Calculated properties

Q: What does hybrid DFT (HSE06) give for C2H6O6Sr (P212121, orthorhombic)?
A: The calculated least direct gap is 7.09 eV and the calculated band gap with spin-orbit coupling is 7.09 eV.